Computed values

Li6 O11 Sr3 Ta2 (Pmma) by r2SCAN meta-GGA → mean electron mass 1.40 m_e
Ac2 Ca3 N6 Pu1 (C2/m) by r2SCAN meta-GGA → mean electron mass 6.80 m_e
O7 Ta1 Y3 (Cmcm), sheared by +6.75% between the [001] and [100] axes by r2SCAN meta-GGA → mean electron mass 0.97 m_e
Ag1 Br2 Li1 (P3m1) by r²SCAN+rVV10 → mean electron mass 0.33 m_e
CAsF5N2OSe2 (P21/c) by N12 → mean electron mass 5.64 m_e
K2 Li1 Sb1 (F-43m) by r2SCAN meta-GGA → mean electron mass 0.18 m_e
Cd2 Hf1 O6 Pb1 (R3) by r2SCAN meta-GGA → mean electron mass 0.27 m_e
ordered Mg0.5Hg0.5Te (Pmn21) by r²SCAN+rVV10 → mean electron mass 0.12 m_e
P2Se5 (Fdd2) by TASK → mean electron mass 0.84 m_e
Pb1 Rb1 Sc1 (P4/nmm) by r2SCAN meta-GGA → mean electron mass 2.90 m_e
α-PbO, under uniaxial strain of -2% in the [100] direction by r²SCAN+rVV10 → mean electron mass 0.33 m_e
CsNaPb2Cl6 (R3) by r²SCAN+rVV10 → mean electron mass 0.94 m_e
ordered Ga0.625Al0.375Se0.875S0.125 (P3m1), sheared by +3% between the [11-20] and [0001] axes by rev-vdW-DF2 → mean electron mass 0.20 m_e
C18H12N4 (P-1) by rVV10 (remark: doubtful) → mean electron mass 1.33 m_e
Hf1 In2 N2 (R-3m) by rVV10 (remark: doubtful: the gap is so narrow that the bands may be inverted) → mean electron mass 0.90 m_e
Na3Li3In2F12 (Ia-3d) by r2SCAN meta-GGA → mean electron mass 0.67 m_e
cubic NaNbO3 by r2SCAN meta-GGA → mean electron mass 0.45 m_e
Ni1 S2 (Pnnm) by r2SCAN meta-GGA → mean electron mass 2.10 m_e
Au1 Ba1 La1 Se3 (P21/m) by r²SCAN+rVV10 → mean electron mass 0.50 m_e
Bi2 K8 Se1 (Immm) by r²SCAN+rVV10 → mean electron mass 0.16 m_e
ordered Cs1.5Na0.5InBr3 (C2/m) by r²SCAN+rVV10 → mean electron mass 0.65 m_e
O7 Pb3 Si2 (R-3c) by r2SCAN meta-GGA → mean electron mass 1.60 m_e
Cu1 Na1 Se3 U1 (Cmcm) by r2SCAN meta-GGA → mean electron mass 2.70 m_e
Cs3 H7 W1 (Fmm2) by r2SCAN meta-GGA → mean electron mass 1.10 m_e
NaBe4As3 (R-3m) by MS1 → mean electron mass 0.32 m_e